{"formula": "Sb₂Se₃", "sg": "Pnma, #62", "case": "2D form, layer count 2", "xc": "PBE+D3(BJ)", "cleavage energy Ecl [J m⁻²]": 0.56}
{"formula": "U4ON3", "sg": "R-3m", "xc": "r²SCAN", "site magnetic moment (max.) [μ_B]": 1.67, "μ0M [T]": 0.00, "absolute spin polarisation at the Fermi level [%]": 0.0, "E(lowest non-FM order) − E(FM) [meV per magnetic atom]": -15}
{"formula": "half-Heusler TiNiSi", "xc": "GGA-PBEsol", "compression modulus [GPa]": 170}
{"formula": "Na₂AgTl", "sg": "Cmcm, #63", "xc": "r²SCAN", "cell volume per atom [Å³/atom]": 25.6}
{"formula": "BaRh₂Ge₂", "sg": "I4/mmm, #139", "xc": "GGA-PBE", "net magnetic moment μ [μB/atom]": 0.00}
{"formula": "Sn₄C₃Ge", "sg": "P3m1, #156", "xc": "DFT-LDA", "DOS near EF (about ±0.2 eV) [states/eV per atom]": 0.168}
{"formula": "Ti₃SnB", "sg": "Pm-3m, #221", "xc": "r2SCAN+rVV10", "net magnetic moment μ [μB/atom]": 0.00}
{"formula": "NaCl-type SrO", "case": "(111) in-plane biaxial strain of +0.5%", "xc": "PBEsol+D3(BJ)", "effective mass of electrons [mₑ]": 0.50, "experiment": "unstrained SrO (Fm-3m): electron mass 0.77 m_e (polaron, Hall mobility)"}
{"formula": "NbRh₂Zn", "sg": "I4/mmm, #139", "xc": "r²SCAN", "crystallographic density Dx [g cm⁻³]": 10.37, "energy relative to the most stable decomposition products [meV per atom]": -50, "cohesive energy per atom [eV/atom]": 5.27, "density of states at the Fermi energy [per eV per atom]": 0.34}
{"formula": "SrAlSiH", "sg": "P3m1, #156", "case": "(0001) in-plane biaxial strain of -2.25%", "xc": "r²SCAN", "strain energy per atom [meV per atom]": 11.40, "average in-plane normal stress (+ tensile, − compressive) [GPa]": -4.332}
{"formula": "Rb₂SnI₆", "sg": "Fm-3m, #225", "xc": "HSE", "theoretical min. direct gap [eV]": 0.69}
{"formula": "NaTl3Th2Te6", "sg": "C2/m", "xc": "r2SCAN+rVV10", "remark": "without LO-TO splitting", "highest Γ-point phonon frequency [1/cm]": 146}
{"formula": "La₄Co₂Fe₂O₁₁", "sg": "Pm, #6", "xc": "r²SCAN", "crystallographic density Dx [g cm⁻³]": 6.62, "energy relative to the most stable decomposition products [meV per atom]": 77, "cohesive energy per atom [eV/atom]": 6.08}
{"formula": "Nb3AsSe3", "sg": "P63/m", "xc": "r²SCAN", "crystallographic density Dx [g cm⁻³]": 6.44, "energy relative to the most stable decomposition products [meV per atom]": 3, "cohesive energy per atom [eV/atom]": 5.21, "density of states at the Fermi energy [per eV per atom]": 0.53}
{"formula": "RuP", "sg": "Pnma, #62", "xc": "HSE", "net magnetic moment μ [μB/atom]": 0.00}
{"formula": "CsNaCdTe₂", "sg": "I-4m2, #119", "xc": "r2SCAN+rVV10", "formation energy from the elements [eV/atom]": -1.00}
{"formula": "MgSnS₂", "sg": "I4₁/amd, #141", "xc": "r2SCAN+rVV10", "crystallographic density Dx [g cm⁻³]": 4.05, "energy relative to the most stable decomposition products [meV per atom]": 138, "cohesive energy per atom [eV/atom]": 3.83}
{"formula": "SeO₂", "sg": "P4₂/mbc, #135", "case": "gap: HSE06, wavelength: 589, thickness: 500", "xc": "r2SCAN+rVV10", "theoretical EP at the smallest direct gap [eV]": 1.38}
{"formula": "TiTa₂B₄", "sg": "Immm, #71", "xc": "r²SCAN", "net magnetic moment μ [μB/atom]": 0.00}
{"formula": "CrF₂", "sg": "P-1, #2", "xc": "r²SCAN", "crystallographic density Dx [g cm⁻³]": 3.78, "energy relative to the most stable decomposition products [meV per atom]": 56, "cohesive energy per atom [eV/atom]": 4.45, "experiment": "CrF2 (P21/c): cohesive energy 4.75 eV per atom (heats of formation); CrF2 (monoclinic, P21/c): density 3.79 g/cm³"}
{"formula": "Ra2Pt2SiP", "sg": "P21", "case": "(100) surface", "xc": "r²SCAN", "E_surf [J m⁻²]": 0.47}
{"formula": "CsBaBi", "sg": "F-43m, #216", "xc": "r2SCAN+rVV10", "theoretical min. direct gap [eV]": 1.18}
{"formula": "CaUN₂", "sg": "R-3m, #166", "xc": "r²SCAN", "cell volume per atom [Å³/atom]": 15.3}
{"formula": "Zr₃Ga", "sg": "P6₃/mmc, #194", "xc": "r2SCAN, from the Fermi surface", "⟨ωp⟩ [eV]": 2.62}